Calculated properties

formula & symmetry & system & theory & remark & result \\
\hline
B$_{13}$C$_2$ (0001) on an AlAs (110) substrate & - & - & r²SCAN+rVV10 & - & minimum atom–atom distance between film and substrate 2.03 angstrom \\
Sr$_2$AgSi & P2$_1$/m, monoclinic & - & r2SCAN meta-GGA & - & maximum ρλ over the transport axes 62.6 ×10⁻¹⁶ Ω m² \\
ScPd$_{12}$Bi$_3$ & P4/mmm, tetragonal & - & r2SCAN meta-GGA & - & lightness in the CIE L*a*b* color space 83; CIELAB a* -1; b* coordinate in CIELAB colour space 2; chroma (C*$_{ab}$) 2 \\
YNiAl$_4$Ge$_2$ & R-3m, rhombohedral & (11-20) face, slab thickness = 10.2 Å & HSE06 hybrid DFT & doubtful: it includes the strain energy of another functional's geometry & γ$_{surf}$ 1.37 J/m2 \\
amorphous Ge33Si8S30Se29 & - & - & r²SCAN+rVV10 & a learned potential made the glass & optical relative permittivity ε$_{opt}$ 7.00; static dielectric constant (electronic + ionic) 13.0 \\
C$_{16}$H$_{15}$N$_3$O$_3$S & P-1, triclinic & - & r²SCAN+rVV10 & - & m*$_{DOS}$ (electrons) 3.1 m0; N$_c$ at 300 K 1.4e+20 cm⁻³; energy offset of the second conduction band from the first 0.17 eV; hole effective mass m$_p$* 2.5 m0; m$_{dh}$* 3.5 m0; hole effective density of states (Nv) at 300 K 1.6e+20 cm⁻³ \\
ScAlNAs & R3m, rhombohedral & - & r2SCAN meta-GGA & - & lowest Γ-point phonon frequency excluding acoustic modes (imaginary reported as negative) 32.76 cm^-1 \\
Pt$_4$Cu$_2$Ga & P1, triclinic & - & r2SCAN meta-GGA & - & maximum ρλ over the transport axes 28.0 ×10⁻¹⁶ Ω m² \\
ScGeF$_7$ & P2$_1$/m, monoclinic & - & r2SCAN meta-GGA & - & scandium electric field gradient (V$_{zz}$) 3.02 ×10²¹ V/m²; EFG asymmetry (Sc) 0.44; Sc quadrupolar coupling magnitude 16.1 MHz; highest pure quadrupole resonance frequency of scandium 3.37 MHz; germanium electric field gradient (V$_{zz}$) -6.56 ×10²¹ V/m²; EFG asymmetry (Ge) 0.00 \\
MgF$_2$ (100) on a WSi$_2$ (001) substrate & - & - & r²SCAN+rVV10 & this method missed its lab check & film k-value (static, out-of-plane) 5.36 \\
La$_2$ScSbO$_7$ & Imma, orthorhombic & - & r2SCAN meta-GGA & - & average Bader volume of La 18.1 Å^3; average Bader volume of Sc 8.6 Å^3; average Bader volume of Sb 9.2 Å^3; average Bader volume of O 14.1 Å^3 \\
Ag$_{26}$W$_7$O$_{34}$ & P2, monoclinic & - & HSE06 hybrid DFT & - & theoretical electronic band gap 1.46 eV \\
Tl$_3$Cu$_3$Ta$_2$S$_8$ & C2, monoclinic & S monovacancy (VS), 4c lattice site at (0.17, 1.0, 0.93) in reduced coordinates & HSE06 hybrid DFT & further charges may be stable & trap level E$_t$ − E$_v$ (2+/1+) 0.51 eV; trap depth E$_c$ − E$_t$ (2+/1+) 2.11 eV; trap level E$_t$ − E$_v$ (1+/0) 1.11 eV; donor ionization energy (1+/0) 1.51 eV; acceptor ionization energy (0/1-) 2.38 eV; trap depth E$_c$ − E$_t$ (0/1-) 0.24 eV \\
Ba2AgAuSb2 & P-6m2 & - & r2SCAN meta-GGA & - & N(E) within ~0.2 eV of E$_F$ 0.021 states/eV per atom \\
Rb$_2$PtHgH$_6$ & P-3m1, trigonal & - & HSE06 hybrid DFT & - & theoretical smallest direct gap 2.95 eV; theoretical energy gap including spin-orbit interaction 2.81 eV; theoretical spin-orbit-corrected direct band-gap energy 2.86 eV \\
amorphous tantalum titanium silicon oxide (Ti/(Ta+Ti+Si) = 0.14, Si/(Ta+Ti+Si) = 0.1) & - & - & r²SCAN+rVV10 & a learned potential made the glass & Born effective charge averaged over O atoms -2.46 e; Born effective charge averaged over Si atoms 4.06 e; Born effective charge averaged over Ta atoms 6.25 e; Born effective charge averaged over Ti atoms 4.91 e \\
SrYZn$_4$ & P6/mmm, hexagonal & - & r2SCAN meta-GGA & - & shear modulus of elasticity 28.4 GPa; Young's modulus E 72.2 GPa; transverse contraction ratio 0.27; ρ 5.42 g/cm^3; inverse volume compressibility 51.2 GPa; A^U 0.88 \\
FeB & Pnma, orthorhombic & same cell size and shape as VB & r2SCAN meta-GGA & - & lowest Γ-point phonon frequency excluding acoustic modes (imaginary reported as negative) 149.9 cm^-1 \\
Na$_2$CdSiSe$_4$ & I-42m, tetragonal & - & AM05 & - & average electron effective mass 0.19 m0 \\
Sr$_2$Pd$_3$Sb$_3$ & Immm, orthorhombic & - & r²SCAN+rVV10 & - & unscreened Drude plasma frequency ħω_p 3.44 eV; unscreened plasma energy (minimum over polarisation directions) 2.91 eV; lowest plasmon frequency 12.77 eV; solar absorptance of an opaque sample 53 %; daylight transmittance of a 10 nm film 41 %; bandwidth of hyperbolic dispersion 0.00 eV \\
Pb$_3$MnCl$_8$ & C222, orthorhombic & - & r²SCAN+U+rVV10 & - & c-axis hole effective mass 0.32 m0; hole effective mass along [100] 0.33 m0; b-axis hole mass m$_h$,b 25 m0 \\
C$_{12}$H$_{30}$I$_4$N$_2$ & C2/m, monoclinic & - & r²SCAN+rVV10 & - & nearest-neighbour C–H distance 1.09 angstrom; nearest-neighbour C–N distance 1.49 angstrom; shortest I–I bond length 2.84 angstrom; nearest-neighbour H–I distance 2.98 angstrom \\
SiTe$_2$ & Ibam, orthorhombic & biaxially strained by -1.5% in the (001) plane & vdW-DF3-opt1 & - & theoretical electronic band gap 0.00 eV \\
LuY$_{15}$Ge$_{16}$O$_{56}$ & R-3m, rhombohedral & - & r2SCAN meta-GGA & - & magnetic moment per atom 0.00 Bohr magnetons per atom \\